formula, case, theory, lowest optical phonon at the zone centre (negative if imaginary) [cm⁻¹]
Cd2AsI, 2D slab, PET-OMat-S (machine-learned potential), 32.40